{"formula": "Ca3Sm2PuN6", "sg": "C2/m, monoclinic", "xc": "r2SCAN", "remark": "4f levels left out", "theoretical band gap [eV]": 0.41}
{"formula": "La2Pd5Sn", "sg": "I4mm, tetragonal", "xc": "r2SCAN", "volume [Å³ per atom]": 21.1}
{"formula": "(100)-oriented Sc2NiIn2Sn4 surface", "sg": "Cmmm, orthorhombic", "case": "8.5 Å thick film", "xc": "LDA", "density of states within about 0.2 eV of the Fermi level [states/eV per atom]": 0.680}
{"formula": "Rh(111)/polar orthorhombic hafnia-structured ZrO2(110)", "xc": "r2SCAN+rVV10", "spacing [Å]": 2.07}
{"formula": "CaZr4N5", "sg": "Immm, orthorhombic", "xc": "r2SCAN", "nearest neighbours (Zr–N) [Å]": 2.24, "nearest neighbours (Ca–N) [Å]": 2.31}
{"formula": "CrMn2Ru", "sg": "P4/mmm", "xc": "r2SCAN", "resistivity times mean free path along worst axis [×10⁻¹⁶ Ω m²]": 19.1, "spin polarisation of current [%]": 67}
{"formula": "Ca2SiSe4", "sg": "Pnma", "case": "Co on Ca's site, site 4a at 0 0 0, in the growth that favours it most", "xc": "r2SCAN+rVV10 with HSE06 band edges", "formation energy with Fermi level in mid gap [eV]": 0.61}
{"formula": "Sr5Cd2Sb5F", "sg": "Cmcm, orthorhombic", "xc": "r2SCAN+rVV10", "interband onset [eV]": 1.08, "sunlight absorbed by an opaque piece [%]": 66, "daylight through a 10 nm film [%]": 41, "width of hyperbolic range [eV]": 0.00, "mean interband ε2 from 800 to 2500 nm": 0.96}